DFT (r2SCAN) run on VNaB4 (space group P6/mmm) finished: unit cell volume = 56.58 Å³, number of formula units Z = 1
PET-OMat-S (machine-learned potential) run on orthorhombic CrB finished: unit cell volume = 66.65 Å³, number of atoms in the cell = 8
optB86b-vdW run on Bi2O3 (space group Cm) finished: unit cell volume = 182.4 Å³, number of formula units Z = 2
DFT (PBEsol) run on B2Ga4As3Sb3 (space group P3m1) finished: unit cell volume = 268.5 Å³, number of formula units Z = 1
PET-OMat-S (machine-learned potential) run on ordered Si0.5Sn0.5 (space group P3m1) finished: unit cell volume = 279.8 Å³, number of atoms in the cell = 10
PBEsol+D3 run on In2AgCuSe2Te2 (space group P1) finished: unit cell volume = 222.2 Å³, number of formula units Z = 1
DFT (PBE) run on MoW (space group Cmme) finished: unit cell volume = 127.7 Å³, number of formula units Z = 4
DFT (r2SCAN) run on Na2S4O6·2H2O (space group C2) finished: unit cell volume (Z = 2) = 479.5 Å³, volume per atom = 13.32 Å³
MACE-MPA-0+D3(BJ) (machine-learned potential) run on C2N2Te (space group Cmce) (remark: doubtful: it relaxed to a cell whose proportions differ from the given one's by over 8%) finished: unit cell volume = 985.4 Å³, number of atoms in the cell = 40, volume per atom = 24.63 Å³
MACE-MPA-0 (machine-learned potential) run on CaSrSi (space group Pnma) finished: unit cell volume (12 atoms) = 360.2 Å³, volume per atom = 30.01 Å³
r2SCAN+D3(BJ)-ATM+SOC run on AuNb3N (space group Pm-3m) finished: unit cell volume = 75.57 Å³, number of formula units Z = 1
rVV10 run on Nb2SnTe6 (space group C2/m) finished: unit cell volume = 540.6 Å³, number of formula units Z = 2, volume per atom = 30.03 Å³
HSE06+D3 run on AsSeCl (space group P3m1) finished: unit cell volume (3 atoms) = 72.84 Å³
HISS run on RhCuS2 (space group R-3m) finished: unit cell volume (hexagonal axes) = 217.0 Å³, number of atoms in the cell = 12, volume per atom = 18.09 Å³
SCAN run on Ga3Ce3Ge2O10S3 (space group P-62c) finished: unit cell volume = 653.5 Å³, number of formula units Z = 2, volume per atom = 15.56 Å³
r2SCAN+rVV10 run on NbZrSe2Te2 (space group P3m1) finished: unit cell volume (Z = 1) = 157.5 Å³, volume per atom = 26.25 Å³